First-principles data

1. MgCoMnGeO6 [R3]: HSE volume of the unit cell (hexagonal axes, 30 atoms) 290.4 Å³, volume per atom 9.680 Å³
2. BaC4Fe2N4 [P1]: r2SCAN+rVV10 unit-cell volume 173.5 Å³, number of formula units Z 1